1. monoclinic Pt$_{5}$Fe$_{3}$ [C2/c, monoclinic]: r2SCAN meta-GGA unsigned on-site spin magnetic moment (Pt, w/ SOC) 0.40 μB, total spin magnetic moment with spin-orbit coupling 11.68 μB per formula unit
2. tetragonal Bi$_{2}$Eu$_{2}$Ba$_{2}$O [I4/mmm, tetragonal]: r2SCAN+rVV10 unsigned on-site spin magnetic moment (Eu, w/ SOC) 6.66 μB, total spin magnetic moment with spin-orbit coupling 13.94 μB per formula unit